First-principles data

r2SCAN+rVV10 gives a monoclinic Ge$_2$SbTe$_4$(001) slab (C2/m, monoclinic) (top layer a half-occupied layer of Ge, then Te) an E$_{vac}$ − E$_F$ of 4.82 eV.
r2SCAN meta-GGA predicts that rhombohedral Hf$_2$V$_3$Ni (R$\bar{3}$m, rhombohedral) has an electron-phonon coupling parameter λ$_{ep}$ of 0.68, a relative contribution of the three lowest phonon branches to λ of 30 %, a superconducting transition temperature of 4.3 K, a T$_c$ (anisotropic) of 4.8 K, a critical temperature T$_c$ estimated with McMillan's equation of 4.8 K and a Tc (Allen-Dynes) of 5.0 K.
r2SCAN+rVV10 gives tetragonal NaLi$_3$Ca$_3$B$_{21}$AsF (P4/mmm, tetragonal) a B$_0$ of 118 GPa.
r2SCAN + SOC gives orthorhombic ordered Cs$_{0.6}$Li$_{0.4}$Br (Imm2, orthorhombic) a valence-band spin splitting of 0.00 meV and a spin splitting of the conduction band of 0.00 meV.
HSE06 + SOC predicts that positive charge carriers (holes) in orthorhombic Ag$_2$GeS$_3$ (Imm2, orthorhombic) has a Seebeck coefficient at 900 K and a carrier concentration of 1e+18 cm⁻³ of 223 μV K⁻¹, a Seebeck coefficient at 900 K and a carrier concentration of 1e+19 cm⁻³ of 470 μV K⁻¹, a Seebeck coefficient at 900 K and a carrier concentration of 1e+20 cm⁻³ of 281 μV K⁻¹ and a Seebeck coefficient at 900 K and a carrier concentration of 1e+21 cm⁻³ of 94 μV K⁻¹.
r2SCAN meta-GGA gives tetragonal La$_2$Rh$_4$ZnGa$_3$ (P$\bar{4}$m2, tetragonal) a reflectance at a wavelength of 450 nm of 55 %, a reflectance at a wavelength of 550 nm of 58 %, a reflectance at a wavelength of 633 nm of 53 % and a reflectance at a wavelength of 650 nm of 53 %.
r2SCAN meta-GGA predicts that tetragonal MgTaN$_2$ (I4$_1$/amd, tetragonal) has a Bader partial charge averaged over Mg sites of 1.72 e, a Bader partial charge averaged over Ta sites of 2.27 e and a Bader partial charge averaged over N sites of -1.99 e.
r2SCAN+rVV10 with HSE06 band edges gives Fm$\bar{3}$m Co$_2$FeAl (110)/I$\bar{4}$2d copper indium diselenide (110) (remark: this method failed a lab check: a barrier's change between two metals on one substrate) an n-SBH of -0.376 eV and a p-SBH of 1.12 eV.
GGA-PBEsol gives monoclinic K$_2$YBiSe$_3$S (Pm, monoclinic) a polycrystalline longitudinal sound velocity of 3.843 km/s, an isotropic aggregate V$_S$ of 2.225 km/s and a Debye temperature (elastic) of 241.6 K.
r2SCAN+U gives BaSrCu2O4 (P4/mmm) a magnitude of the Sr quadrupole coupling constant of 42.9 MHz, a highest nuclear quadrupole resonance frequency of strontium of 7.16 MHz, a V$_{zz}$ at the Cu nucleus of -2.90 ×10²¹ V/m², an electric field gradient asymmetry η at the copper nucleus of 0.00, a magnitude of the Cu quadrupole coupling constant of 15.4 MHz and a highest nuclear quadrupole resonance frequency of copper of 7.71 MHz.
HSE06 hybrid DFT predicts that monoclinic Na$_2$Sc$_2$RhO$_6$ (C2/m, monoclinic) has a maximum magnitude of the atomic-sphere moment μ(Rh) of 0.61 μ_B.
r2SCAN meta-GGA predicts that a random alloy of Y0.967Ni0.033N (Fm-3m) has a mixing energy of 29.1 meV per atom, a ΔH$_{mix}$/[x(1 − x)] of 1.808 eV per shared site, a total spin moment per atom of 0.03 μ_B/atom, a density ρ of 5.82 g/cm3 and a deviation from Vegard's law, (V − V$_{Vegard}$)/V$_{Vegard}$ of 0.8 %.
GGA-PBEsol predicts that monoclinic CdHgZn$_2$Se$_4$ (Cm, monoclinic) (uniaxially strained by +2% along [100], zero transverse strain) has a frequency of the lowest Γ-point optical mode (negative values denote imaginary frequencies) of 26.26 cm-1.
r2SCAN meta-GGA gives tetragonal RhIrTaO$_6$ (P4$_2$nm, tetragonal) a J$_s$ of 0.12 T.
HSE06 + SOC gives positive charge carriers (holes) in triclinic CaBi$_6$V$_4$O$_{20}$ (P$\bar{1}$, triclinic) a Seebeck coefficient at 600 K and a carrier concentration of 1e+18 cm⁻³ of 716 μV K⁻¹, a Seebeck coefficient at 600 K and a carrier concentration of 1e+19 cm⁻³ of 517 μV K⁻¹, a Seebeck coefficient at 600 K and a carrier concentration of 1e+20 cm⁻³ of 318 μV K⁻¹ and a Seebeck coefficient at 600 K and a carrier concentration of 1e+21 cm⁻³ of 112 μV K⁻¹.
r2SCAN meta-GGA gives monoclinic Ba$_2$Ru$_3$O$_8$ (C2/m, monoclinic) a max. phonon frequency of 637 cm-1, a frequency of the uppermost LO branch as q → 0 of 637 cm-1, an average phonon frequency of 328 cm-1, a Debye temperature from the mean phonon frequency of 629 K, a widest gap in the phonon density of states of 0 cm-1 and an E$_{ZPE}$ of 61.0 meV per atom.